DFT results

monoclinic PdPtBi$_6$ (C2/m)
functional: r²SCAN+rVV10
mean Pd Bader volume: 21.3 Å³
mean Pt Bader volume: 24.8 Å³
mean Bi Bader volume: 31.7 Å³

Sb2Br9 (P-3m1)
functional: r²SCAN+rVV10
mean Sb Bader volume: 16.9 Å³
mean Br Bader volume: 38.1 Å³

MnGa2S4 (Pm)
functional: r²SCAN
mean Mn Bader volume: 13.8 Å³
mean Ga Bader volume: 12.6 Å³
mean S Bader volume: 28.5 Å³

Cs3K2YF9 (P-3m1)
functional: r²SCAN
mean Cs Bader volume: 38.4 Å³
mean K Bader volume: 17.7 Å³
mean Y Bader volume: 12.1 Å³
mean F Bader volume: 18.5 Å³

orthorhombic Sr$_3$Rh$_3$As$_2$ (Pnma)
functional: r²SCAN
mean Sr Bader volume: 19.4 Å³
mean Rh Bader volume: 26.1 Å³
mean As Bader volume: 22.1 Å³

orthorhombic Rb$_2$Al$_2$P$_2$S$_9$ (Pmn2$_1$)
functional: r²SCAN+rVV10
mean Rb Bader volume: 28.8 Å³
mean Al Bader volume: 5.1 Å³
mean P Bader volume: 10.3 Å³
mean S Bader volume: 33.6 Å³

tetragonal Zn$_2$GeSiP$_4$ (I$\bar{4}$)
functional: r²SCAN
mean Zn Bader volume: 14.3 Å³
mean Ge Bader volume: 16.4 Å³
mean Si Bader volume: 8.8 Å³
mean P Bader volume: 25.3 Å³

monoclinic V$_6$Rh$_5$Pd (Pm)
functional: r²SCAN
mean V Bader volume: 9.8 Å³
mean Rh Bader volume: 17.3 Å³
mean Pd Bader volume: 17.2 Å³

InAlSe2 (I4/mcm)
functional: r²SCAN+rVV10
mean In Bader volume: 25.4 Å³
mean Al Bader volume: 5.9 Å³
mean Se Bader volume: 34.5 Å³

orthorhombic Ba$_3$Au$_4$Ge$_4$ (Immm)
functional: r²SCAN
mean Ba Bader volume: 26.6 Å³
mean Au Bader volume: 27.5 Å³
mean Ge Bader volume: 23.1 Å³

monoclinic Cs$_2$Gd$_4$Cu$_4$S$_9$ (C2/m)
functional: r²SCAN
mean Cs Bader volume: 33.0 Å³
mean Gd Bader volume: 16.6 Å³
mean Cu Bader volume: 14.2 Å³
mean S Bader volume: 27.6 Å³

cubic Ir$_2$Si (Fm$\bar{3}$m)
functional: r²SCAN
mean Ir Bader volume: 18.9 Å³
mean Si Bader volume: 6.4 Å³

tetragonal MgMoRh$_6$ (P4/mmm)
functional: r²SCAN
mean Mg Bader volume: 5.0 Å³
mean Mo Bader volume: 12.2 Å³
mean Rh Bader volume: 16.0 Å³

rhombohedral K$_2$RuTe$_3$O$_{12}$ (R$\bar{3}$m)
functional: r²SCAN
mean K Bader volume: 22.5 Å³
mean Ru Bader volume: 10.6 Å³
mean Te Bader volume: 8.5 Å³
mean O Bader volume: 14.6 Å³

MgH2 (Pbca)
functional: r²SCAN
mean Mg Bader volume: 5.6 Å³
mean H Bader volume: 10.6 Å³

rhombohedral Sr$_2$YBiO$_6$ (R$\bar{3}$)
functional: r²SCAN
mean Sr Bader volume: 17.3 Å³
mean Y Bader volume: 12.1 Å³
mean Bi Bader volume: 12.1 Å³
mean O Bader volume: 15.1 Å³

monoclinic Rb$_2$BeO$_2$ (C2/m)
functional: r²SCAN
mean Rb Bader volume: 27.6 Å³
mean Be Bader volume: 1.7 Å³
mean O Bader volume: 20.9 Å³

NiZnGa4 (I4/mcm)
functional: r²SCAN
mean Ni Bader volume: 13.4 Å³
mean Zn Bader volume: 13.8 Å³
mean Ga Bader volume: 16.1 Å³

monoclinic MgFeSnF$_6$ (C2)
functional: r²SCAN+U
mean Mg Bader volume: 4.5 Å³
mean Fe Bader volume: 10.0 Å³
mean Sn Bader volume: 20.4 Å³
mean F Bader volume: 15.4 Å³

rhombohedral Ni$_3$Au$_2$Sn$_2$ (R$\bar{3}$m)
functional: r²SCAN
mean Ni Bader volume: 12.1 Å³
mean Au Bader volume: 20.0 Å³
mean Sn Bader volume: 16.8 Å³

monoclinic Y$_3$FeGe$_3$ (C2/m)
functional: r²SCAN
mean Y Bader volume: 16.7 Å³
mean Fe Bader volume: 16.4 Å³
mean Ge Bader volume: 27.0 Å³

Ba3Gd(BO3)3 (R-3)
functional: r²SCAN
mean Ba Bader volume: 23.7 Å³
mean Gd Bader volume: 14.5 Å³
mean B Bader volume: 1.6 Å³
mean O Bader volume: 15.8 Å³

RbInSb (C2/m)
functional: r²SCAN+rVV10
mean Rb Bader volume: 29.0 Å³
mean In Bader volume: 30.2 Å³
mean Sb Bader volume: 45.5 Å³

monoclinic Nb$_4$W$_2$Ge$_3$C$_3$ (C2/c)
functional: r²SCAN
mean Nb Bader volume: 12.8 Å³
mean W Bader volume: 14.0 Å³
mean Ge Bader volume: 18.7 Å³
mean C Bader volume: 10.8 Å³

orthorhombic Y$_2$AgSn (Amm2)
functional: r²SCAN
mean Y Bader volume: 18.0 Å³
mean Ag Bader volume: 33.1 Å³
mean Sn Bader volume: 37.3 Å³

orthorhombic Ru$_4$Al$_3$Ge (Pmmm)
functional: r²SCAN
mean Ru Bader volume: 19.9 Å³
mean Al Bader volume: 4.9 Å³
mean Ge Bader volume: 12.0 Å³

cubic TaRu$_2$Zn (Fm$\bar{3}$m)
functional: r²SCAN
mean Ta Bader volume: 12.8 Å³
mean Ru Bader volume: 17.1 Å³
mean Zn Bader volume: 11.0 Å³

monoclinic Pb$_2$VO(AsO$_4$)$_2$ (P2$_1$/c)
functional: r²SCAN+U
mean Pb Bader volume: 20.3 Å³
mean V Bader volume: 7.2 Å³
mean As Bader volume: 7.6 Å³
mean O Bader volume: 13.8 Å³

tetragonal BaMg$_2$AgAu (I4mm)
functional: r²SCAN
mean Ba Bader volume: 28.4 Å³
mean Mg Bader volume: 9.3 Å³
mean Ag Bader volume: 39.7 Å³
mean Au Bader volume: 42.6 Å³

CsCrH4 (C2/m)
functional: r²SCAN
mean Cs Bader volume: 38.5 Å³
mean Cr Bader volume: 10.9 Å³
mean H Bader volume: 10.6 Å³

cubic Ti$_6$Pd$_7$Al$_{16}$ (Fm$\bar{3}$m)
functional: r²SCAN
mean Ti Bader volume: 13.1 Å³
mean Pd Bader volume: 31.5 Å³
mean Al Bader volume: 9.4 Å³

orthorhombic C$_{10}$H$_6$OS$_2$ (P2$_1$2$_1$2$_1$)
functional: r²SCAN+rVV10
mean C Bader volume: 11.2 Å³
mean H Bader volume: 6.5 Å³
mean O Bader volume: 13.6 Å³
mean S Bader volume: 26.2 Å³